Simulation summary

Calculations on a random mixed crystal of V3.75Cr1.25Si3 (I4/mcm) with r2SCAN yield a mean absolute spin magnetic moment within V atomic spheres of 0.44 μB and a mean absolute spin magnetic moment within Cr atomic spheres of 1.75 μB.
With r²SCAN+U, we obtain for a random mixed crystal of Gd2MoTiO7 (I4_1/a) a mean absolute spin magnetic moment within Gd atomic spheres of 6.83 μB and a mean absolute spin magnetic moment within Mo atomic spheres of 1.12 μB.
Calculations on a random mixed crystal of Mn0.75Zn0.25Se (F-43m) with r2SCAN yield a mean absolute spin magnetic moment within Mn atomic spheres of 4.25 μB.
Calculations on a random alloy of Ni3Si0.25Ga0.75 (Pm-3m) with r2SCAN yield a mean absolute spin magnetic moment within Ni atomic spheres of 0.33 μB.
Calculations on a random mixed crystal of Rh0.5W0.5O2 (P4_2/mnm) with r²SCAN+U yield a mean absolute spin magnetic moment within Rh atomic spheres of 0.08 μB and a mean absolute spin magnetic moment within W atomic spheres of 0.51 μB.
Calculations on a random alloy of Ca0.6Sr0.4Ni4O8 (R-3m) with r²SCAN+U yield a mean absolute spin magnetic moment within Ni atomic spheres of 0.43 μB.